Simulation summary

Formula & Symmetry & Method & Volume per atom [Å³/atom] \\
\hline
Mn$_{6}$Al$_{5}$Si$_{6}$ & I4/mmm, no. 139 & r²SCAN+rVV10 & 11.8 \\